| formula | symmetry | system | theory | remark | most positive stable charge state [e] | lower limit of the stable charge-state range [e] |
|---|---|---|---|---|---|---|
| calcium difluoride | Fm-3m, #225 | Na-on-Ca substitution complexed with an O-on-F substitution | HSE06 | shallow levels aren't counted | 2 | -2 |